| Compound | Space group | Method | Remark | Result | experiment |
|---|---|---|---|---|---|
| Fr$_5$TlBr$_6$ | C2/m, #12 | r2SCAN+rVV10 | - | E above hull 60 meV per atom; density 5.27 g/cc; formation energy with SOC -1.745 eV atom⁻¹ | - |
| Lu(SeO$_3$)F | P2$_1$/m, #11 | DFT-r2SCAN | - | E above hull 2 meV per atom; cohesive energy 5.25 eV atom⁻¹; density 5.56 g/cc | - |
| K$_2$SrInCl$_5$ | Cmc2$_1$, #36 | r2SCAN+rVV10 | - | E above hull 100 meV per atom; cohesive energy 3.58 eV atom⁻¹; density 2.51 g/cc | - |
| Li3Cd2Cl7 | Cmc21 | DFT-r2SCAN | - | E above hull 39 meV per atom; cohesive energy 3.02 eV atom⁻¹; density 3.16 g/cc | - |
| CsRb$_3$K$_2$As$_2$ | P3m1, #156 | r2SCAN+rVV10 | - | E above hull 3 meV per atom; cohesive energy 1.86 eV atom⁻¹; density 3.17 g/cc | - |
| Ag2CoAlF7 | P-1 | r2SCAN+U | - | E above hull 6 meV per atom; density 5.19 g/cc | - |
| La$_2$AgInSe$_5$ | Cmc2$_1$, #36 | r2SCAN+rVV10 | - | E above hull 31 meV per atom; cohesive energy 4.60 eV atom⁻¹; density 6.55 g/cc | - |
| RbK2Al3F12 | R-3m | DFT-r2SCAN | - | E above hull 32 meV per atom; cohesive energy 4.94 eV atom⁻¹; density 3.07 g/cc | - |
| Sr$_2$MgF$_6$ | I4/mmm, #139 | DFT-r2SCAN | - | E above hull 66 meV per atom; cohesive energy 5.21 eV atom⁻¹; density 4.36 g/cc | - |
| perovskite YbNiO$_3$ | P2$_1$/c, #14 | r2SCAN+U | - | E above hull 5 meV per atom; density 8.97 g/cc; formation energy with SOC -2.301 eV atom⁻¹ | - |
| Ru$_2$OF$_5$ | P3$_1$21, #152 | DFT-r2SCAN | - | E above hull 0.0 meV per atom; cohesive energy 4.27 eV atom⁻¹; density 5.38 g/cc | - |
| Na2Pb3I8 | C2/m | r2SCAN+rVV10 | - | E above hull 29 meV per atom; cohesive energy 2.72 eV atom⁻¹; density 5.25 g/cc; formation energy with SOC -0.866 eV atom⁻¹ | - |
| Péligot's salt (potassium chlorochromate) | - | DFT-r2SCAN | - | E above hull 9 meV per atom; cohesive energy 4.23 eV atom⁻¹; density 2.55 g/cc | density = 2.497 g/cm³ (312 K) |
| MgMnF$_6$ | P-31c, #163 | r2SCAN+U | - | E above hull 12 meV per atom; density 3.56 g/cc | MgMnF6 (LiSbF6 type, R-3): density = 3.39 g/cm³ (X-ray density) |
| Rb$_2$Ge$_3$P$_3$ | C2/m, #12 | r2SCAN+rVV10 | - | E above hull 0.0 meV per atom; cohesive energy 3.44 eV atom⁻¹; density 3.72 g/cc | - |
| zircon-type holmium orthovanadate | - | DFT-r2SCAN | 4f levels left out | E above hull 0.0 meV per atom; density 5.92 g/cc | - |
| LiNbFeGe | F-43m | DFT-r2SCAN | - | E above hull 132 meV per atom; cohesive energy 4.37 eV atom⁻¹; density 7.52 g/cc | - |
| AgNbS4 | P1 | DFT-r2SCAN | - | E above hull 71 meV per atom; cohesive energy 4.12 eV atom⁻¹; density 3.91 g/cc | - |
| TlHgAsS$_3$ | Cmce, #64 | r2SCAN+rVV10 | - | E above hull 1 meV per atom; cohesive energy 2.86 eV atom⁻¹; density 6.36 g/cc; formation energy with SOC -0.275 eV atom⁻¹ | TlHgAsS3 (christite, P21/c): density = 6.37 g/cm³ (calculated from the unit cell, X-ray) |
| Rb$_2$MgZr$_2$Se$_6$ | C2/m, #12 | r2SCAN+rVV10 | - | E above hull 0.0 meV per atom; cohesive energy 4.46 eV atom⁻¹; density 4.43 g/cc | - |
| Tl$_3$IrF$_6$ | Immm, #71 | DFT-r2SCAN | - | E above hull 39 meV per atom; cohesive energy 3.67 eV atom⁻¹; density 7.76 g/cc; formation energy with SOC -1.759 eV atom⁻¹ | - |
| C$_7$H$_5$NO$_4$ | P-1, #2 | r2SCAN+rVV10 | - | E above hull 396 meV per atom; cohesive energy 5.11 eV atom⁻¹; density 1.72 g/cc | - |
| Ba$_2$AgTaO$_6$ | Fm-3m, #225 | DFT-r2SCAN | - | E above hull 59 meV per atom; cohesive energy 5.65 eV atom⁻¹; density 7.70 g/cc; formation energy with SOC -2.454 eV atom⁻¹ | - |
| In4P6N12S | Cm | DFT-r2SCAN | - | E above hull 80 meV per atom; cohesive energy 4.35 eV atom⁻¹; density 4.52 g/cc | - |